DFT results

According to HSE06, a nitrogen-for-oxygen substitution (N_O) in bixbyite yttria has a transition level above valence band (+3/+2) of 1.11 eV, a transition level below conduction band (+3/+2) of 4.54 eV, a transition level above valence band (0/-1) of 2.44 eV and a transition level below conduction band (0/-1) of 3.21 eV.
According to r2SCAN+rVV10, Cs₂Sc₂Bi₂S in I4/mmm has a lattice constant a of 4.981 Å, a lattice constant c of 19.47 Å, a density of 5.540 g/cm³ and a mean distance to the nearest neighbour of 2.984 Å.
At the r2SCAN level, Sc5SeS4 in Immm shows a resistivity times mean free path along worst axis of 11.1 ×10⁻¹⁶ Ω m².
According to r2SCAN, Au₆ZnGe₂ in C2/m has an electrons per atom (filled shells, Ge 4p) of 2.8 and a band centre from the Fermi level (filled shells, Ge 4p) of -4.17 eV.
At the r2SCAN level, PtAl₇ in P1̄ shows a phonon-limited resistivity at 300 K of 11.0 μΩ cm.
According to r2SCAN+U, K₄NiPd₃O₈ in C2/m has an electron effective mass of 1.30 electron masses.
According to OFR2, BaRh₂Sn in P6₃/mmc (remark: doubtful: it includes the strain energy of another functional's geometry) has an energy relative to the R-3m structure of 4.76 meV/atom.
At the r2SCAN+rVV10 level, C₁₂H₁₁HgI₂N₃O₂ in P1̄ shows an electrons per atom (filled shells, Hg 5d) of 9.9, a band centre from the valence band top (filled shells, Hg 5d) of -6.75 eV, an electrons per atom (filled shells, C 2p) of 2.6, a band centre from the valence band top (filled shells, C 2p) of -5.51 eV, an electrons per atom (filled shells, O 2p) of 4.4 and a band centre from the valence band top (filled shells, O 2p) of -4.15 eV.
At the r2SCAN+U level, MnSnO₄ in I4̄m2 (at 300 K) shows a median free path (heat carriers) of 38 nm, a median speed (heat carriers) of 3.3 km/s and a median lifetime (heat carriers) of 9.7 ps.
At the r2SCAN level, Rb2HgAcF8 in P-1 shows a volume of 18.6 Å³ per atom.
According to rev-vdW-DF2, HfTiS4 in P-3m1 (2 + 2 superlattice) has a density of states within about 0.4 eV of the Fermi level of 0.415 states/eV per atom.
According to r2SCAN, SrNi₄CuSi₃ in Cmcm has a volume of 14.2 Å³ per atom.
According to r2SCAN+U shifted to the HSE06 gap, HgNiPuO₆ in C2/c has a calculated onset above band gap of 0.07 eV, an onset of direct absorption at 10 per μm of 2.47 eV, a direct absorption at 589 nm of 0.00 per μm and an efficiency of an ideal solar cell 0.5 μm thick by direct absorption of 14.8 %.
At the r2SCAN level, Li₄RhIrGa₂ in P4̄m2 shows a volume of 13.1 Å³ per atom.
At the HSE06 level, NbMoCu₂Al₄ in C222 shows a density of states within about 0.4 eV of the Fermi level of 0.420 states/eV per atom.
According to rVV10, C₁₀H₈Br₂F₂Sb₂Pt in P1̄ (remark: without LO-TO splitting) has a highest zone-center phonon of 3127 cm⁻¹.
According to r2SCAN+rVV10, C18H14O2S2 in P-1 has a field gradient Vzz (O) of -17.0 ×10²¹ V/m², a field gradient's asymmetry (O) of 0.20, a quadrupole coupling size (O) of 10.5 MHz, a highest NQR line (O) of 3.13 MHz, a field gradient Vzz (S) of 16.1 ×10²¹ V/m² and a field gradient's asymmetry (S) of 0.67.
According to r2SCAN, Ba₅Ga₅Sb in P6̄m2 has a mean interband ε2 from 800 to 2500 nm of 21.
According to BEEF-vdW, Cu₂ZnGeTe₃Se in Cm (Cm order with 50% unlike pairs) has a calculated band gap of 0.00 eV.
At the r2SCAN level, Ba₃Ca₂Au₂ in C2/m shows an elastic constant (C44) of 11.7 GPa, an elastic constant (C55) of 5.3 GPa, an elastic constant (C66) of 11.0 GPa, an elastic constant (C15) of 1.5 GPa, an elastic constant (C25) of -2.0 GPa and an elastic constant (C35) of 3.8 GPa.
At the r2SCAN+rVV10 level, LiBa₂Ag₃Sb₄ in P4̄m2 shows a field gradient Vzz (Li) of -0.03 ×10²¹ V/m², a field gradient Vzz (Ba) of 4.46 ×10²¹ V/m², a field gradient's asymmetry (Ba) of 0.10, a quadrupole coupling size (Ba) of 25.4 MHz and a highest NQR line (Ba) of 12.7 MHz.
According to G0W0+BSE, Ba₂LaTaO₆ in R3̄ (+1.5% uniaxial strain along [1-100], other dimensions held) (remark: doubtful) has a binding energy of the lowest direct exciton of 0.637 eV and a refractive index at 589 nm with excitons of 2.208.
According to r2SCAN+rVV10, SrAgSbSe₃ in P2₁/m has a formation energy of -0.90 eV per atom.
According to r2SCAN with HSE06 band edges, Si vacancy in Ag4SiO4 in P42/n (remark: further charges may be stable) has a zero phonon line (electron capture at charge -1) of 1.31 eV, a relaxation energy (electron capture at charge -1) of 0.14 eV, an emission peak if radiative (electron capture at charge -1) of 1.17 eV and an emission width at 300 K (electron capture at charge -1) of 0.20 eV.